r²SCAN+rVV10 run on BaCaIr2Si2 (P4mm) finished: color coordinate L* = 72, CIELAB a* = 0.00, CIELAB yellow-blue coordinate b* = 10, C*ab = 10
r²SCAN+U run on CaCe2K3O6 (C2/m) finished: m(Ce) = 0.49 μB
r²SCAN run on AsBi2Ti6 (P-62m) finished: Ti 3d projected DOS at the Fermi level (states/eV per Ti atom) = 1.17, Bi 6s projected DOS at the Fermi level (states/eV per Bi atom) = 0.011, Bi 6p projected DOS at the Fermi level (states/eV per Bi atom) = 0.094, As 4s projected DOS at the Fermi level (states/eV per As atom) = 0.003, As 4p projected DOS at the Fermi level (states/eV per As atom) = 0.062
r²SCAN run on Co2MoZn2 (Cmmm) finished: largest local spin moment inside an integration sphere = 1.43 μB
r²SCAN run on lautite (CuAsS) (Pnma) finished: average Cu Bader charge = 0.48 e, average As Bader charge = 0.24 e, average S Bader charge = -0.73 e
r²SCAN run on Ba2Ga3GeIn4 (P-4m2) finished: Ba-site Vzz = 2.11 ×10²¹ V/m², barium electric field gradient (EFG) asymmetry parameter = 0.60, modulus of the barium nuclear quadrupole coupling e²Qq/h = 12.0 MHz, highest Ba NQR frequency = 6.36 MHz, Ge-site Vzz = -9.88 ×10²¹ V/m², germanium electric field gradient (EFG) asymmetry parameter = 0.00
HSE06+D3 run on C20H16Br2 (P-1), +1.5% (001) biaxial strain finished: electron effective mass m* = 1.82 mₑ
r²SCAN run on HfCoRuIn (F-43m) finished: number of electrons in occupied 5d states per Hf atom = 3.0, occupied Hf 5d band center relative to the Fermi level = -2.90 eV, number of electrons in occupied 3d states per Co atom = 7.9, occupied Co 3d band center relative to the Fermi level = -2.17 eV, number of electrons in occupied 4d states per Ru atom = 7.5, occupied Ru 4d band center relative to the Fermi level = -2.50 eV
r²SCAN run on CaCuGe3Sr (Fmmm) finished: modulus of the calcium nuclear quadrupole coupling e²Qq/h = 0.050 MHz, highest Ca NQR frequency = 0.010 MHz, Cu-site Vzz = 4.13 ×10²¹ V/m², copper electric field gradient (EFG) asymmetry parameter = 0.02, modulus of the copper nuclear quadrupole coupling e²Qq/h = 22.0 MHz, highest Cu NQR frequency = 11.0 MHz
r²SCAN with spin–orbit coupling run on Sn3SrTe4 (P4/mmm) (remark: The undoped crystal's own electrons and holes change the coefficient by 10 μV/K or more up to 10¹⁸ per cm³ at 600 K and up to 10¹⁹ at 900 K, and the second set's often at heavier doping and lower temperature too. Those values hang on the gap, and on giving electrons and holes the same relaxation time. r2SCAN usually makes a gap too narrow. HSE06 gives these bands a gap of 0.29 eV) finished: thermoelectric power of the undoped crystal parallel to the a axis at 300 K = 117 μV/K, thermoelectric power of the undoped crystal parallel to the a axis at 600 K = 153 μV/K, thermoelectric power of the undoped crystal parallel to the a axis at 900 K = 119 μV/K, Seebeck tensor component Scc at 300 K without doping = 32 μV/K, Seebeck tensor component Scc at 600 K without doping = -91 μV/K, Seebeck tensor component Scc at 900 K without doping = -155 μV/K
HSE06 run on C7Si4Ti3 (R3m) finished: ΔHf = -0.21 eV/atom
HSE06 with spin–orbit coupling run on ordered In0.5Al0.5Sb (P-4m2) finished: Seebeck coefficient S (undoped, DOS scattering, 600 K) = -594 μV/K, Seebeck coefficient S (undoped, DOS scattering, 900 K) = -362 μV/K
r²SCAN run on Al2Fe3V (Cmmm) finished: average V Bader charge = 0.92 e, average Fe Bader charge = -1.40 e, average Al Bader charge = 1.63 e
r²SCAN run on Au3Pd3Pt2 (Immm) finished: N(EF) = 1.01 per eV per atom
r²SCAN run on Al2NiRu2Ti (P4mm) finished: density of states N(E) averaged over approximately EF ± 0.4 eV = 0.386 states/eV per atom
r²SCAN+rVV10 with HSE06 band edges run on Ag2InGaTe4 (I-4), Ga vacancy, in the growth that favours it most (remark: further charges may be stable) finished: E_form (EF at midgap) = 1.43 eV